When orthorhombic La2Zn5Ge3 (Ibam) is calculated with r2SCAN meta-GGA, the average interband contribution to Im(ε) in the 800–2500 nm range is 40.

We ran r2SCAN meta-GGA on orthorhombic MgAlSi (Pnma) and found that its average interband contribution to Im(ε) in the 800–2500 nm range is 52.

We ran r2SCAN meta-GGA on hexagonal TiCuSn (P63/mmc) and found that its average interband contribution to Im(ε) in the 800–2500 nm range is 32.

When hexagonal Sm3TiSb5 (P63/mcm) is calculated with r2SCAN+rVV10, the average interband contribution to Im(ε) in the 800–2500 nm range is 25.

When tetragonal Y2Ga2Sn (P4/mbm) is calculated with r2SCAN meta-GGA, the average interband contribution to Im(ε) in the 800–2500 nm range is 43.

We ran r2SCAN meta-GGA on Sc2RhSi2 (P4/mbm) and found that its average interband contribution to Im(ε) in the 800–2500 nm range is 20.